DFT results

With r²SCAN, we obtain for bismuth tin telluride (Bi4SnTe7) (space group P-3m1, No. 164) a λ (r2SCAN, 0.1 holes/atom) of 1.05, a logarithmic average frequency of the Eliashberg function α²F(ω) from r2SCAN with 0.1 doped holes per atom of 7.3 meV, an anisotropic Tc at a doping of 0.1 holes per atom (r2SCAN) of 7.3 K and a superconducting critical temperature Tc at a hole concentration of 0.1 per atom in r2SCAN of 6.6 K.